Computed values

crystal  symmetry  case  functional  remark  result
pyrite-type platinum dibismuthide  -  electron carriers  HSE06 + SOC  -  Seebeck coefficient α for a doping density of 1e+18/cm³ at 300 K 7 μV K⁻¹; Seebeck coefficient α for a doping density of 1e+19/cm³ at 300 K 7 μV K⁻¹; Seebeck coefficient α for a doping density of 1e+20/cm³ at 300 K 5 μV K⁻¹; Seebeck coefficient α for a doping density of 1e+21/cm³ at 300 K -14 μV K⁻¹
ordered AgInTe0.5S1.5  C2  mobile holes (h⁺)  r2SCAN + SOC  The undoped crystal's own electrons and holes change the coefficient by 10 μV/K or more up to 10¹⁹ per cm³ at 900 K, and the second set's often at heavier doping and lower temperature too. Those values hang on the gap, and on giving electrons and holes the same relaxation time. r2SCAN usually makes a gap too narrow. HSE06 gives these bands a gap of 1.29 eV  Seebeck coefficient α for a doping density of 1e+18/cm³ at 300 K 467 μV K⁻¹; Seebeck coefficient α for a doping density of 1e+19/cm³ at 300 K 279 μV K⁻¹; Seebeck coefficient α for a doping density of 1e+20/cm³ at 300 K 143 μV K⁻¹; Seebeck coefficient α for a doping density of 1e+21/cm³ at 300 K 77 μV K⁻¹
GaBiO3  P4mm  electron carriers  r2SCAN + SOC  -  Seebeck coefficient α for a doping density of 1e+18/cm³ at 300 K -377 μV K⁻¹; Seebeck coefficient α for a doping density of 1e+19/cm³ at 300 K -188 μV K⁻¹; Seebeck coefficient α for a doping density of 1e+20/cm³ at 300 K -57 μV K⁻¹
Sn3PbTe4  Cmmm  mobile holes (h⁺)  r2SCAN + SOC  The undoped crystal's own electrons and holes change the coefficient by 10 μV/K or more up to 10¹⁸ per cm³ at 300 K, up to 10¹⁹ at 600 K and up to 10²⁰ at 900 K, and the second set's often at heavier doping and lower temperature too. Those values hang on the gap, and on giving electrons and holes the same relaxation time. r2SCAN usually makes a gap too narrow. HSE06 gives these bands a gap of 0.05 eV  Seebeck coefficient α for a doping density of 1e+19/cm³ at 300 K 103 μV K⁻¹; Seebeck coefficient α for a doping density of 1e+20/cm³ at 300 K 92 μV K⁻¹; Seebeck coefficient α for a doping density of 1e+21/cm³ at 300 K 36 μV K⁻¹
Na4OBr2  I4/mmm  mobile holes (h⁺)  HSE06 + SOC  The holes are so heavy that they may hop rather than move in bands, which the calculation assumes  Seebeck coefficient α for a doping density of 1e+18/cm³ at 300 K 762 μV K⁻¹; Seebeck coefficient α for a doping density of 1e+19/cm³ at 300 K 564 μV K⁻¹; Seebeck coefficient α for a doping density of 1e+20/cm³ at 300 K 368 μV K⁻¹; Seebeck coefficient α for a doping density of 1e+21/cm³ at 300 K 185 μV K⁻¹
cubic strontium fluoride  -  electron carriers  HSE06 + SOC  -  Seebeck coefficient α for a doping density of 1e+18/cm³ at 300 K -409 μV K⁻¹; Seebeck coefficient α for a doping density of 1e+19/cm³ at 300 K -218 μV K⁻¹; Seebeck coefficient α for a doping density of 1e+20/cm³ at 300 K -71 μV K⁻¹
TlCdCl3  Pnma  holes  r2SCAN + SOC  -  Seebeck coefficient α for a doping density of 1e+18/cm³ at 300 K 596 μV K⁻¹; Seebeck coefficient α for a doping density of 1e+19/cm³ at 300 K 397 μV K⁻¹; Seebeck coefficient α for a doping density of 1e+20/cm³ at 300 K 201 μV K⁻¹; Seebeck coefficient α for a doping density of 1e+21/cm³ at 300 K 41 μV K⁻¹
antiperovskite Sr3PbO  Pm-3m  electrons  r2SCAN + SOC  The undoped crystal's own electrons and holes change the coefficient by 10 μV/K or more up to 10¹⁹ per cm³ at 300 K, up to 10²⁰ at 600 K and up to 10²⁰ at 900 K, and the second set's often at heavier doping and lower temperature too. Those values, of which some even have their sign reversed, hang on the gap, and on giving electrons and holes the same relaxation time. r2SCAN usually makes a gap too narrow. HSE06 gives these bands a gap of 0.02 eV  Seebeck coefficient α for a doping density of 1e+18/cm³ at 300 K -25 μV K⁻¹; Seebeck coefficient α for a doping density of 1e+19/cm³ at 300 K -159 μV K⁻¹; Seebeck coefficient α for a doping density of 1e+20/cm³ at 300 K -67 μV K⁻¹; Seebeck coefficient α for a doping density of 1e+21/cm³ at 300 K -23 μV K⁻¹
RhGaZn3O6  R3m  mobile holes (h⁺)  HSE06 + SOC  The holes are so heavy that they may hop rather than move in bands, which the calculation assumes  Seebeck coefficient α for a doping density of 1e+18/cm³ at 300 K 736 μV K⁻¹; Seebeck coefficient α for a doping density of 1e+19/cm³ at 300 K 538 μV K⁻¹; Seebeck coefficient α for a doping density of 1e+20/cm³ at 300 K 338 μV K⁻¹; Seebeck coefficient α for a doping density of 1e+21/cm³ at 300 K 124 μV K⁻¹
barium pentatitanate  P21/c  mobile holes (h⁺)  r2SCAN + SOC  -  Seebeck coefficient α for a doping density of 1e+18/cm³ at 300 K 640 μV K⁻¹; Seebeck coefficient α for a doping density of 1e+19/cm³ at 300 K 442 μV K⁻¹; Seebeck coefficient α for a doping density of 1e+20/cm³ at 300 K 250 μV K⁻¹
BeZn4S5  I-4m2  mobile holes (h⁺)  r2SCAN + SOC  -  Seebeck coefficient α for a doping density of 1e+18/cm³ at 300 K 537 μV K⁻¹; Seebeck coefficient α for a doping density of 1e+19/cm³ at 300 K 342 μV K⁻¹; Seebeck coefficient α for a doping density of 1e+20/cm³ at 300 K 165 μV K⁻¹; Seebeck coefficient α for a doping density of 1e+21/cm³ at 300 K 46 μV K⁻¹
AgYSrSeS2  Cmcm  mobile holes (h⁺)  r2SCAN + SOC  -  Seebeck coefficient α for a doping density of 1e+18/cm³ at 300 K 513 μV K⁻¹; Seebeck coefficient α for a doping density of 1e+19/cm³ at 300 K 320 μV K⁻¹; Seebeck coefficient α for a doping density of 1e+20/cm³ at 300 K 163 μV K⁻¹; Seebeck coefficient α for a doping density of 1e+21/cm³ at 300 K 60 μV K⁻¹